When neutral antisite As on the In sublattice (next to 6 Sb) in In<sub>3</sub>AsSb<sub>2</sub> (P-3m1) (simulation box of 24 atoms) is calculated with DFT-PBEsol, the mean outward relaxation of the nearest neighbours around the defect is -0.089 Å and the maximum atomic displacement in the host lattice is 0.093 Å.